Rh4BiSb12 [Im-3]; r²SCAN; energy above the hull (EAH): 87 meV atom⁻¹; cohesive energy per atom: 3.54 eV atom⁻¹; electronic DOS g(EF): 0.26 per eV per atom; γ_band: 10.5 mJ/(mol K²); mass per unit volume: 8.38 g/cm³; energy of formation including the spin-orbit interaction: -0.346 eV atom⁻¹